{"formula": "GaCoFeV", "sg": "F-43m, #216", "xc": "N12", "unit cell volume (16 atoms) [Å³]": 182.4}
{"formula": "elpasolite-type N2H8NaAlF6", "xc": "DFT-r2SCAN", "unit cell volume [Å³]": 585.4, "number of formula units Z": 4, "volume per atom [Å³]": 8.130}
{"formula": "Ba3P", "sg": "P6_3/mcm, #193", "xc": "AM05", "unit cell volume (Z = 2) [Å³]": 404.9}
{"formula": "Ba2TlKBr6", "sg": "R3, #146", "xc": "DFT-HSE06", "unit cell volume (hexagonal axes) [Å³]": 1309, "number of formula units Z": 3}